DFT results

LiCd₂ScTe₄ (space group Fmm2) by DFT (PBEsol) -> conventional cell volume 1067 Å³, number of formula units Z 4
SrLi (space group Pm-3m) by PET-OMat-S (machine-learned potential) -> conventional cell volume (Z = 1) 76.21 Å³
Na₂SrSbH (space group P4/mmm) by DFT (r2SCAN) -> conventional cell volume (Z = 1) 119.4 Å³
W₂CuSn (space group Pmm2) by DFT (r2SCAN) -> conventional cell volume (Z = 20) 1433 Å³
IrPtCu (space group P3m1) by DFT (PBE) -> conventional cell volume 42.55 Å³, number of atoms in the cell 3
KSc₃Zr₂S₆ (space group P-3m1) by DFT (r2SCAN) -> conventional cell volume (Z = 1) 231.8 Å³, volume per atom 19.32 Å³
hP12-WB2 (space group P63/mmc) by rev-vdW-DF2 -> conventional cell volume (12 atoms) 110.2 Å³, volume per atom 9.180 Å³
BeZn₃Te₄ (space group P-43m) by MACE-MPA-0 (machine-learned potential) -> conventional cell volume 223.9 Å³, number of atoms in the cell 8